* tetragonal FeCo7 (#123): PBEsol M_tot per f.u. 13.83 μB
* monoclinic AlTaO4 (#13): r²SCAN total magnetic moment per formula unit 0.00 μB
* orthorhombic MnS2 (#58): PBEsol (remark: not the ground state) total magnetic moment 0.87 μB/formula unit
* monoclinic FeAlO4 (#14): PBEsol+SOC (remark: not the ground state) net magnetic moment 2.99 μB per formula unit
* CaGa4O7 (C2/c): r²SCAN magnetic moment per formula unit 0.00 μB
* cubic KCl (#216): r2SCAN+rVV10 total spin moment 0.00 μB/formula unit
* monoclinic RbPd2Sb2 (#12): r²SCAN M_tot per f.u. 0.00 μB
* monoclinic CrGe2F6 (#15): r2SCAN+U+rVV10 total spin moment per formula unit 0.00 μB